ZnHgSeTe in R3m
functional: GGA-PBE
cell volume V (hexagonal axes): 360.7 Å³
number of formula units Z: 3

Mo₃AuN in Pm3̄m
functional: r²SCAN
cell volume V (5 atoms): 69.45 Å³
volume per atom: 13.89 Å³

IrRh₃Al₁₂ in Imm2
functional: SOGGA11
cell volume V: 497.5 Å³
number of atoms in the cell: 32

V₆MnCo in Cmmm
functional: PET-OMat-S (machine-learned potential)
cell volume V: 599.3 Å³
number of atoms in the cell: 48

CuTlO₂ in R3̄m
functional: HSE
cell volume V (hexagonal axes): 180.8 Å³
number of formula units Z: 3
volume per atom: 15.07 Å³

MoSSe in Cm
functional: SevenNet-l3i5+D3(BJ) (machine-learned potential)
cell volume V (Z = 8): 448.6 Å³

ordered Ge₀.₉Sn₀.₁ in R3m
functional: GFN1-xTB (tight binding)
cell volume V (hexagonal axes, 30 atoms): 752.3 Å³

GaP
functional: LDA
cell volume V: 157.7 Å³
number of formula units Z: 4
volume per atom: 19.71 Å³

MnP2O5F2 in C2
functional: r²SCAN+U
cell volume V (20 atoms): 317.8 Å³

C15 HfZn2 in Fd-3m
functional: PW91
cell volume V (Z = 8): 396.5 Å³
volume per atom: 16.52 Å³

Ag₂MgO₄ in I4₁/a
functional: r²SCAN
cell volume V (Z = 4): 318.9 Å³
volume per atom: 11.39 Å³

Ni₆BSn₂ in P6̄2m
functional: MACE-MPA-0 (machine-learned potential)
cell volume V (9 atoms): 113.2 Å³
volume per atom: 12.58 Å³

TiV₂Ir in F4̄3m
functional: vdW-DF-C09
cell volume V: 218.8 Å³
number of atoms in the cell: 16
volume per atom: 13.68 Å³

double perovskite Ba₂MgWO₆ in Fm3̄m
functional: GGA-PBE
cell volume V: 549.7 Å³
number of formula units Z: 4

Sc₄AuCu₂Cd in R3̄m
functional: GGA-PBEsol
cell volume V (hexagonal axes): 440.8 Å³
number of formula units Z: 3

InAl₃O₆ in R3̄
functional: r²SCAN
cell volume V (hexagonal axes): 570.0 Å³
number of formula units Z: 6

Sr₂GeTe₄ in Ama2
functional: r²SCAN+rVV10
cell volume V (28 atoms): 989.0 Å³

CoNiCuAl₃ in Cmcm
functional: PET-OMat-S (machine-learned potential)
cell volume V: 300.4 Å³
number of formula units Z: 4
volume per atom: 12.52 Å³

GaAlSb2 in Pmc21
functional: r²SCAN
cell volume V: 233.6 Å³
number of formula units Z: 2

Tl₂PuI₂Br₄ in Immm
functional: r²SCAN+rVV10
cell volume V: 673.9 Å³
number of formula units Z: 2

Mo4ZrN5 in Immm
functional: PET-MAD-S 1.6 (machine-learned potential)
cell volume V (Z = 2): 212.9 Å³

PdNiCuSn in Pmmm
functional: LDA
cell volume V (Z = 1): 54.15 Å³

defect pyrochlore TlTaO₃
functional: GGA-PBEsol
cell volume V (Z = 16): 1202 Å³

Cd₂BiPTe₆ in P31m
functional: PBE+D3(BJ)
cell volume V: 295.9 Å³
number of atoms in the cell: 10
volume per atom: 29.59 Å³